Simulation summary

* hexagonal diamond Sn (P63/mmc): LAK unit cell volume (4 atoms) 152.2 Å³, volume per atom 38.05 Å³
* Zn5Tl2S8 (I-4m2): PBEsol unit cell volume 646.1 Å³, number of formula units Z 2
* AgBiCr2O6 (Imm2): r2SCAN unit cell volume 433.6 Å³, number of atoms in the cell 40, volume per atom 10.84 Å³
* Sr₄EuCl₁₀ (I4/mmm): r²SCAN+rVV10 unit cell volume 835.8 Å³, number of formula units Z 2
* TaSi₂ (tantalum disilicide) (I4/mmm): r2SCAN unit cell volume (6 atoms) 87.00 Å³
* lead hexaferrite (PbFe₁₂O₁₉): PBE+D3 (remark: D3 may have made this false) unit cell volume 673.3 Å³, number of atoms in the cell 64
* Sc₂BAlN₄ (P3m1): PBEsol unit cell volume 89.76 Å³, number of atoms in the cell 8, volume per atom 11.22 Å³
* Ni₃Ga₂Si (P6/mmm): r2SCAN unit cell volume 80.94 Å³, number of atoms in the cell 6
* CsHgIBr₂ (Pmm2): r²SCAN+rVV10 unit cell volume (5 atoms) 185.2 Å³, volume per atom 37.04 Å³
* hcp tantalum (P6₃/mmc): PET-OMat-S (machine-learned potential) unit cell volume 37.52 Å³, number of atoms in the cell 2
* Ca₂GeB₂O₇ (P4̄2₁m): r2SCAN unit cell volume 252.7 Å³, number of atoms in the cell 24
* CsCuHfS3 (Cmcm): r2SCAN unit cell volume (24 atoms) 571.4 Å³
* CaTiB₄C₄ (P4/m): MACE-MPA-0 (machine-learned potential) unit cell volume 93.43 Å³, number of atoms in the cell 10, volume per atom 9.343 Å³
* Tl₄Al₂SiTe₂S₅ (P1̄): r²SCAN+rVV10 unit cell volume 789.6 Å³, number of atoms in the cell 28
* TiAuNiAl (F-43m): BEEF-vdW unit cell volume (16 atoms) 240.8 Å³, volume per atom 15.05 Å³
* Cu₃SbTe₄ (I4̄2m): PET-OMat-S (machine-learned potential) unit cell volume 457.0 Å³, number of formula units Z 2, volume per atom 28.56 Å³